r²SCAN+rVV10 predicts that Ru7Co in P-6m2 has a work of adhesion to the MgO(001) surface from r2SCAN with the rVV10 van der Waals correction of 0.98 J/m² and a wetting ratio W_ad/2γ with MgO(001) (r²SCAN+rVV10) of 0.13.